- TlCuAsO4 [C2/c]: r2SCAN splitting between the top valence band and the next same-spin band 0.00 eV
- triclinic Na2Cu2Si4O11·2H2O [P-1, triclinic]: r2SCAN splitting between the top valence band and the next same-spin band 0.14 eV
- monoclinic Cs3Ce2DyS6 [C2/m, monoclinic]: r2SCAN+rVV10 splitting between the top valence band and the next same-spin band 0.00 eV, energy distance to the opposite-spin VBM 2.02 eV
- trigonal LiGaPaCl6 [P-31c, trigonal]: r2SCAN+rVV10 splitting between the top valence band and the next same-spin band 0.00 eV, energy distance to the opposite-spin VBM 1.52 eV
- Co3OF5 [Pmn21]: r2SCAN+U splitting between the top valence band and the next same-spin band 0.00 eV
- graftonite Fe3(PO4)2 [P21/c]: r2SCAN+U splitting between the top valence band and the next same-spin band 0.00 eV, energy distance to the opposite-spin VBM 0.06 eV
- Rb3Sr2UTe6 [C2/m]: r2SCAN+rVV10 splitting between the top valence band and the next same-spin band 0.00 eV
- rhombohedral Li2NpMoO6 [R3, rhombohedral]: r2SCAN splitting between the top valence band and the next same-spin band 0.01 eV
- tetragonal SrMnSi4O10 [P4/ncc, tetragonal]: r2SCAN+U splitting between the top valence band and the next same-spin band 0.00 eV
- rhombohedral Cs2Ag2MnBr6 [R-3m, rhombohedral]: r2SCAN+U+rVV10 splitting between the top valence band and the next same-spin band 0.10 eV
- cubic NaRa2PuO6 [Fm-3m, cubic]: r2SCAN splitting between the top valence band and the next same-spin band 0.00 eV
- hexagonal KCr3S3 [P63/m, hexagonal]: r2SCAN splitting between the top valence band and the next same-spin band 0.00 eV